DFT results

formula; symmetry; functional; energy offset between the first and second valence bands [eV]
MgSiO3 post-perovskite; Cmcm; r2SCAN meta-GGA; 0.00
Li2BaPa2O7; I4/mmm, no. 139; r2SCAN meta-GGA; 0.00